{"compound": "(010) Na2KP3O9 surface", "space_group": "P-1, #2", "system": "top layer a half-occupied layer of O, then K, a half-occupied layer of O and P", "method": "DFT-r2SCAN", "filled surface states above valence top [eV]": 0.47, "tensile surface stress averaged over directions [N/m]": 0.6}
{"compound": "ordered YInSe0.5S1.5", "space_group": "P3m1, #156", "method": "r²SCAN+rVV10 shifted to the HSE06 gap", "refractive index at 589 nm (across c)": 3.09, "refractive index at 589 nm (along c)": 3.21}
{"compound": "tetragonal Pb2CsBr5", "method": "optB86b-vdW", "isotropic shear modulus [GPa]": 10.9, "isotropic Young's modulus [GPa]": 27.4, "isotropic Poisson's ratio": 0.253, "elastic constant C11 [GPa]": 38.4, "elastic constant C12 [GPa]": 22.3, "elastic constant C13 [GPa]": 10.2}
{"compound": "ReZnBa2O6", "space_group": "Fm-3m, #225", "method": "DFT-r2SCAN", "electron density of states mass [m_e]": 6.3, "effective density of conduction states at 300 K [per cm³]": 4e+20, "distance to the next conduction band of its spin [eV]": 0.00, "distance to the conduction bottom of the other spin [eV]": 0.21, "hole mass [m_e]": 3.0, "hole density of states mass [m_e]": 9.3}
{"compound": "MnBiCa2O6", "space_group": "P2_1/m, #11", "method": "DFT-HSE06", "sizes of the largest moments within atomic spheres (Mn) [μB]": 3.37}
{"compound": "GaCrIr2", "space_group": "P4/mmm, #123", "method": "DFT-r2SCAN", "mean Bader charge (Ir) [e]": -0.93, "mean Bader charge (Cr) [e]": 1.07, "mean Bader charge (Ga) [e]": 0.79}
{"compound": "Pt3Rh3Sc2", "space_group": "Pmmm, #47", "method": "DFT-r2SCAN", "elastic constant (C11) [GPa]": 320, "elastic constant (C12) [GPa]": 160, "elastic constant (C13) [GPa]": 164, "elastic constant (C22) [GPa]": 319, "elastic constant (C23) [GPa]": 161, "elastic constant (C33) [GPa]": 315}
{"compound": "GeRu2O6", "space_group": "P-31m", "system": "on the lattice of PbRu2O6", "method": "SevenNet-l3i5 (machine-learned potential)", "lowest optical phonon at the zone centre (negative if imaginary) [cm⁻¹]": -192.4}